- monoclinic Re3NaAs2 (C2/m): r2SCAN meta-GGA surface energy for the energetically favored orientation and termination 0.29 J m⁻², work function ϕ of the energetically favoured termination of the easiest-to-form crystal face 2.87 eV
- orthorhombic Li2KP (Pmmn): HSE06 hybrid DFT calculated electronic band gap 1.71 eV
- Pnma CaSnO3(001) on P-4m2 AlGaAs2(100) [zincblende (110)]: r2SCAN+rVV10 ideal work of separation 2.03 J m⁻², smallest cross-interface atomic separation 1.84 Å, interface dipole barrier -1.01 eV
- cubic ZnCu4Hf (F-43m), uniaxial [110] strain of -1.5%: MS-PBEl density of states within about 0.2 eV of the Fermi energy 0.183 states/eV per atom